Calculated properties

Mg3VO4 in Cmmm by HSE06 (remark: not the ground state) → cell volume V 152.2 Å³, number of atoms in the cell 16
AuBi in No. 194 by optB88-vdW → conventional cell volume 108.0 Å³, number of formula units Z 2, volume per atom 27.00 Å³
ordered AlSb0.875P0.125 in No. 216 by HSE06 → unit cell volume (64 atoms) 1800 Å³, volume per atom 28.12 Å³
Ti2Ag3 in No. 12 by HSE06 → unit-cell volume (Z = 2) 174.7 Å³
Hf2Al in Amm2 by BEEF-vdW → unit-cell volume 245.2 Å³, number of atoms in the cell 12, volume per atom 20.43 Å³
AgAl in No. 164 by PET-OMat-S (machine-learned potential) → unit cell volume 68.33 Å³, number of atoms in the cell 4
NaSb2NbO6 in P4mm by PBE+D3(BJ) → unit cell volume (10 atoms) 144.1 Å³, volume per atom 14.41 Å³
monoclinic FeAsO4 by SevenNet-l3i5 (machine-learned potential) (remark: not the ground state) → unit cell volume (24 atoms) 316.2 Å³